Computed values

compound; space group; method; unit cell volume [Å³]; number of formula units Z
MgIn2Sn; Cmmm; r2SCAN; 199.3; 2